Within r2SCAN, In2GaN3 in Cmc21 is found to have a volume of the unit cell (Z = 4) of 337.5 Å³.

NbTiO₄ in I4₁/a, No. 88 was studied in r2SCAN, where its volume of the unit cell (24 atoms) equals 246.0 Å³.